First-principles data

Ca2Rh5SiB2 in P4/mbm by DFT-r2SCAN → ΔE_hull 50 meV atom⁻¹, atomization energy per atom 5.55 eV per atom, electronic density of states at the Fermi level N(E_F) 0.22 per eV per atom, band-structure Sommerfeld coefficient γ_band 5.2 mJ/(mol K²), ρ_calc 7.97 g cm⁻³